{"formula": "Ga2AlPAs2", "sg": "Imm2", "xc": "DFT-r2SCAN", "lowest optical phonon at the zone centre (negative if imaginary) [cm⁻¹]": 78.60, "mean linear thermal expansion coefficient at 300 K [10⁻⁶/K]": 4.798, "mean Grüneisen parameter at 300 K": 0.672, "heat capacity at constant pressure at 300 K [J/(mol K)]": 134.16, "entropy at 298.15 K [J/(mol K)]": 169.98}
{"formula": "LiCu2Ni", "sg": "P4/mmm", "xc": "PBEsol+DMFT", "electronic heat capacity coefficient γ [mJ/(mol K²)]": 5.004}